DFT results

Compound  Symmetry  Case  Method  Volume [Å³/atom]
Cu2 Ru1 Sc3  No. 123  -  vdW-DF2  18.1
Au1 In4 Pd1  No. 123  -  HSEsol  21.9
Ba2CmO4  Pbam  -  r²SCAN  18.3
Cu1 Si3 Sr1  No. 107  -  r²SCAN  17.9
Pb2ZnNiO6  R3  -  r2SCAN+U  12.0
As4 N3 Na1 O6  No. 191  -  rev-vdW-DF2  15.9
Ag2 In1 Sr3  No. 123  -  r²SCAN  30.8
Al1 As1 In2 Sb2  No. 22  -  MACE-MPA-0 (machine-learned potential)  25.2
O7 Sb2 Si2  No. 2  -  r²SCAN  14.2
AuSnSe4  C2/m  -  r2SCAN+rVV10  22.9
Mg1 S1 Se1 Sr1  No. 160  -  HSE  23.7
V3SnC  Cmcm  -  r²SCAN  13.7
L12 NbRu₃  -  +1% uniaxial strain along [001]  GGA-PBEsol  14.3
Al1 Cd1 Sb1 Se1  No. 160  -  GGA-PBEsol  28.5
C₁₈H₁₀Cr₂O₆  No. 14  -  r2SCAN+rVV10  10.6
Ir1 Te3  No. 162  -  r2SCAN+rVV10  27.4